compound, symmetry, theory, remark, result
MgBaH4, Cmcm, r²SCAN, has imaginary modes, high-frequency dielectric constant 4.14; n 2.03; birefringence 0.054; R (below Eg) 0.116; electronic polarisability 9.88 Å³ per formula unit; highest infrared-active longitudinal optical mode frequency 1488 cm^-1
CuGaCl4, P-42c, r²SCAN, -, high-frequency dielectric constant 3.17; ε0 − ε∞ 1.82; n 1.78; birefringence 0.069; R (below Eg) 0.079; electronic polarisability 15.0 Å³ per formula unit
Sr2GeSe2S2, Ama2, r2SCAN and r2SCAN+rVV10, -, high-frequency dielectric constant 5.16; ε0 − ε∞ 5.43; n 2.27; birefringence 0.114; R (below Eg) 0.151; electronic polarisability 25.9 Å³ per formula unit
BiAl2Sb, I-42d, HSE, -, high-frequency dielectric constant 11.7; n 3.42; birefringence 0.001; R (below Eg) 0.299; electronic polarisability 22.7 Å³ per formula unit